Simulation summary

According to optPBE-vdW, PtPdIn [C2/m, #12] has a volume of the conventional unit cell (12 atoms) of 207.8 Å³ and a volume per atom of 17.31 Å³.